Calculations on Bi<sub>2</sub>NiO<sub>4</sub> in No. 130 with r²SCAN yield a unit cell volume (28 atoms) of 408.0 Å³.
Calculations on Ni<sub>3</sub>O<sub>4</sub> spinel with SevenNet-0 (machine-learned potential) yield a cell volume V of 584.7 Å³ and a number of atoms in the cell of 56.
With r²SCAN, we obtain for RbAsSeO6 in P312 a unit cell volume (9 atoms) of 130.0 Å³ and a volume per atom of 14.44 Å³.
With r2SCAN+rVV10, we obtain for AlI<sub>3</sub> in No. 14 a unit-cell volume of 655.5 Å³ and a number of atoms in the cell of 16.
Calculations on Ag<sub>8</sub>V<sub>7</sub>MoF<sub>48</sub> in No. 12 with r²SCAN yield a conventional cell volume (128 atoms) of 1711 Å³.
With r2SCAN+rVV10, we obtain for Hf<sub>2</sub>CO<sub>2</sub> in No. 11 a conventional cell volume of 471.6 Å³, a number of atoms in the cell of 40 and a volume per atom of 11.79 Å³.
With GGA-PBE, we obtain for HfRu<sub>2</sub>IrO<sub>8</sub> in No. 47 a cell volume V of 135.7 Å³, a number of formula units Z of 1 and a volume per atom of 11.31 Å³.
With RPBE, we obtain for hexagonal La2O3 in P-3m1 a conventional cell volume (Z = 1) of 85.60 Å³.
Calculations on Hg<sub>4</sub>Se<sub>3</sub>S in No. 38 with GGA-PBEsol yield a volume of the unit cell of 471.1 Å³ and a number of formula units Z of 2.
With r2SCAN+rVV10, we obtain for Hf6Zr2B3Te6 in R-3m a unit cell volume (hexagonal axes, 51 atoms) of 1065 Å³.
Calculations on Na<sub>2</sub>CuPS<sub>4</sub> in No. 121 with PET-OMat-S (machine-learned potential) yield a cell volume V of 354.4 Å³, a number of atoms in the cell of 16 and a volume per atom of 22.15 Å³.
With r²SCAN, we obtain for Hf5Co2Bi2 in Cmce a volume of the unit cell of 762.5 Å³ and a number of atoms in the cell of 36.
Calculations on LiMoPO in Pmma with OFR2 (remark: doubtful: the cell isn't fully relaxed) yield a cell volume (Z = 2) of 113.1 Å³.
Calculations on Mg<sub>2</sub>Nb<sub>2</sub>Ti in No. 139 with WC yield a cell volume of 185.9 Å³, a number of atoms in the cell of 10 and a volume per atom of 18.59 Å³.
Calculations on Ba<sub>3</sub>FeWN<sub>5</sub> in No. 62 with r²SCAN yield a unit cell volume (40 atoms) of 736.8 Å³.
With rev-vdW-DF2, we obtain for ordered GeS<sub>0.5</sub>Te<sub>0.5</sub> in No. 38 a conventional cell volume of 193.4 Å³ and a number of atoms in the cell of 8.
With vdW-DF2, we obtain for CdI2-type SiS2 in P-3m1 a unit-cell volume of 60.97 Å³ and a number of atoms in the cell of 3.
Calculations on α-NaFeO2-type SrHfN<sub>2</sub> in No. 166 with r²SCAN yield a cell volume V (hexagonal axes) of 170.7 Å³ and a number of formula units Z of 3.
With LDA, we obtain for KNaMnH6 in P4/nmm a cell volume (18 atoms) of 211.7 Å³ and a volume per atom of 11.76 Å³.
With r2SCAN+rVV10, we obtain for Ga<sub>3</sub>PTe<sub>3</sub> in No. 7 a volume of the unit cell (14 atoms) of 380.8 Å³.
With HSE, we obtain for Ti<sub>2</sub>V<sub>2</sub>Ru in No. 166 a conventional cell volume (hexagonal axes, 15 atoms) of 215.0 Å³.
With r²SCAN, we obtain for TlAuGeTe3 in P4/mcc a unit cell volume (Z = 8) of 1609 Å³.
Calculations on TiTaCoAl in No. 47 with GGA-PBE yield a volume of the conventional unit cell of 59.48 Å³ and a number of atoms in the cell of 4.
With r2SCAN+rVV10, we obtain for Bi<sub>2</sub>F<sub>9</sub> in No. 148 a unit cell volume (hexagonal axes) of 1638 Å³, a number of formula units Z of 6 and a volume per atom of 24.82 Å³.